Computed values

compound  space group  method  remark  result
FrSbTeO6  Imma, orthorhombic  r2SCAN meta-GGA  -  unit cell volume (Z = 4) 541.1 Å³
La6As2P3Te  C2/m, monoclinic  r2SCAN meta-GGA  -  unit cell volume 707.9 Å³; number of formula units Z 2
Zn3Cu  Pmmm, orthorhombic  HSE06 hybrid DFT  doubtful: it relaxed to a cell whose proportions differ from the given one's by over 8%  cell volume V 55.39 Å³; number of formula units Z 1; volume per atom 13.85 Å³
SrCuIn3  I4mm  r2SCAN meta-GGA  -  unit cell volume (10 atoms) 248.9 Å³
NaLiNi2O4  P2/m, monoclinic  MACE-MPA-0 (machine-learned potential)  -  volume of the conventional unit cell 74.08 Å³; number of formula units Z 1; volume per atom 9.259 Å³
La2RuSi3  Fmmm  r2SCAN meta-GGA  -  volume of the conventional unit cell 1047 Å³; number of formula units Z 8; volume per atom 21.82 Å³
Ti3Al  I4/mmm  SevenNet-l3i5 (machine-learned potential)  -  unit cell volume 134.0 Å³; number of formula units Z 2; volume per atom 16.75 Å³
Ti6Ge2Ta  P-62m, hexagonal  PET-MAD-S 1.6 (machine-learned potential)  -  cell volume 152.5 Å³; number of atoms in the cell 9
germanium(IV) sulfide (GeS2)  Fdd2, orthorhombic  HSE12s  -  unit-cell volume (Z = 24) 2058 Å³
MgScCuZn  P-43m, cubic  r2SCAN meta-GGA  -  conventional cell volume (16 atoms) 272.3 Å³
Ni4Ga5Sn  P3m1, trigonal  r2SCAN meta-GGA  -  volume of the unit cell (Z = 1) 142.7 Å³; volume per atom 14.27 Å³
lead(II) selenide (PbSe)  I4/mmm, tetragonal  rVV10  -  unit cell volume (4 atoms) 121.7 Å³
NiCuAl  P3m1, trigonal  MACE-MPA-0 (machine-learned potential)  -  conventional cell volume (Z = 1) 37.30 Å³
CeCo3Ni2  P6/mmm, hexagonal  r2SCAN meta-GGA  -  cell volume V (Z = 1) 82.02 Å³
InAl4P4Sb  R3m  r2SCAN meta-GGA  -  conventional cell volume (hexagonal axes) 693.4 Å³; number of formula units Z 3
V3S2Te4  P3m1, trigonal  r²SCAN+rVV10  doubtful  cell volume V (9 atoms) 213.0 Å³
RbTlO  R3m, rhombohedral  MACE-MPA-0 (machine-learned potential)  -  unit cell volume (hexagonal axes, Z = 3) 228.5 Å³
ordered InTe0.25Se0.25S0.5  P1, triclinic  HSE06+D3  -  volume of the unit cell (16 atoms) 486.4 Å³
P-Ti3AlC  -  PET-MAD-S 1.6 (machine-learned potential)  -  unit cell volume 72.37 Å³; number of formula units Z 1
MoRu  Pm-3m, cubic  revTPSS  -  unit cell volume 29.53 Å³; number of atoms in the cell 2
Hf2MoSe2Te4  P3m1, trigonal  r²SCAN+rVV10  -  volume of the conventional unit cell (9 atoms) 251.2 Å³; volume per atom 27.91 Å³
WTiSn2Se8  C2/m, monoclinic  DFT (PBEsol)  -  volume of the unit cell (24 atoms) 591.5 Å³
HfTiSe2Te2  Cm, monoclinic  HSE06+D3(BJ)  -  cell volume 292.7 Å³; number of formula units Z 2
Mg3Zn2O5  C2/m, monoclinic  SevenNet-0 (machine-learned potential)  -  volume of the conventional unit cell 197.0 Å³; number of formula units Z 2
CoPt2Ni  R-3m, rhombohedral  PET-OMat-S (machine-learned potential)  -  conventional cell volume (hexagonal axes, Z = 3) 162.2 Å³
GeZnSnO4  Pmma, orthorhombic  DFT (PBE)  -  volume of the unit cell 188.6 Å³; number of formula units Z 2
CoSn  P63/mmc, hexagonal  r2SCAN meta-GGA  -  cell volume V (4 atoms) 69.20 Å³; volume per atom 17.30 Å³
K2SnWF12  Cmmm, orthorhombic  DFT-LDA  -  conventional cell volume (32 atoms) 496.2 Å³
ordered ZrSiSe0.75S0.25  I4mm, tetragonal  r2SCAN meta-GGA  -  unit cell volume 446.2 Å³; number of atoms in the cell 24
CaCu2O4  I41/a, tetragonal  r2SCAN meta-GGA  -  cell volume V (Z = 4) 305.8 Å³
Cs4CuO4  C2/m, monoclinic  r2SCAN meta-GGA  -  volume of the unit cell 425.9 Å³; number of formula units Z 2; volume per atom 23.66 Å³
PdPt7Cu4  P-3m1  r2SCAN meta-GGA  -  volume of the conventional unit cell 169.9 Å³; number of atoms in the cell 12; volume per atom 14.16 Å³